Task: estimate the DFT (r2SCAN) result for AgTaF6 in R-3, No. 148.
Answer: formation energy from the elements -2.96 eV/atom

Q: What does DFT (PBEsol) give for LaTl5Te4 in C2/m, No. 12?
A: The formation energy from the elements is -0.52 eV/atom.

Task: estimate the hybrid DFT (HSE06) result for Ti4RuIrSi4 in C2/m.
Answer: DOS within ~0.4 eV of EF 0.539 states/eV per atom, Hill shear modulus 101.6 GPa, Young's modulus E in the Hill approximation 259.8 GPa, highest Γ-point phonon frequency of the simulation cell 517.2 1/cm, alloy formation enthalpy from the Immm parent compounds Ti2IrSi2 and Ti2RuSi2 0.855 meV per atom and isotropic Poisson ratio (VRH) 0.279

Q: What does hybrid DFT (HSE06) give for a H–Zn defect pair (H_i–Zn_Sn) in rutile SnO2 in P42/mnm, No. 136 (remark: shallow levels aren't counted)?
A: The most negative thermodynamically stable charge state is -1 e.

Task: estimate the DFT (r2SCAN) result for Y2ZrIr4Ga3 in P-4m2, No. 115.
Answer: Fermi-level DOS including spin-orbit effects 0.47 per eV per atom

Q: What does DFT (r2SCAN) give for Ag15In4Sb in P4/mmm?
A: The minimum silver–indium bond distance d_min is 2.95 Å and the minimum silver–antimony bond distance d_min is 2.97 Å.

Q: What does DFT (r2SCAN) give for ZrNi4Sn(1 0 0) surface in F-43m, No. 216?
A: The surface energy σ is 1.77 J m⁻².

Q: What does r2SCAN+U give for Mn2V2O7 in P21/c, No. 14?
A: The ΔE_hull is 6 meV per atom and the ρ is 3.85 g/cm3.
Experimentally, Mn2V2O7 (thortveitite type, C2/m) has a density of 3.79 g/cm³ (pycnometry).

Task: estimate the r2SCAN+SOC result for p-type carriers in Ca2AgScTe4 in P2/m, No. 10 (remark: The undoped crystal's own electrons and holes change the coefficient by 10 μV/K or more up to 10¹⁹ per cm³ at 600 K and up to 10²⁰ at 900 K, and the second set's often at heavier doping and lower temperature too. Those values, of which some even have their sign reversed, hang on the gap, and on giving electrons and holes the same relaxation time. r2SCAN usually makes a gap too narrow. HSE06 gives these bands a gap of 0.77 eV).
Answer: maximum PF/τ at room temperature with a Seebeck coefficient of at least 100 μV/K in magnitude 4.0 ×10¹⁰ W/(m K² s) and maximum PF/τ at 600 K with a Seebeck coefficient of at least 100 μV/K in magnitude 11 ×10¹⁰ W/(m K² s)

Task: estimate the r2SCAN+SOC result for electrons in Sr2P2Se6 in P21/c.
Answer: Seebeck coefficient at room temperature and a carrier concentration of 1e+18 cm⁻³ -622 μV/K, Seebeck coefficient at room temperature and a carrier concentration of 1e+19 cm⁻³ -424 μV/K, Seebeck coefficient at room temperature and a carrier concentration of 1e+20 cm⁻³ -231 μV/K and Seebeck coefficient at room temperature and a carrier concentration of 1e+21 cm⁻³ -79 μV/K

Q: What does DFT (r2SCAN) give for LaSi3N5 in P212121?
A: The formation energy from the elements is -1.48 eV/atom.

Q: What does DFT (PBEsol) give for InAl3P3As in Pmm2 (at 4.5 GPa)?
A: The minimum optical phonon frequency ω_min at the Γ point (imaginary modes negative) is 65.79 1/cm, the average high-frequency dielectric constant is 9.027 and the mean long-wavelength refractive index is 3.004.